First-principles data

[r2SCAN meta-GGA] Mg3Au3Al2 (space group P63/mcm): unit cell volume = 284.8 Å³, number of atoms in the cell = 16
[BLYP] ZrSiO4 (space group Cmmm): conventional cell volume = 130.7 Å³, number of formula units Z = 2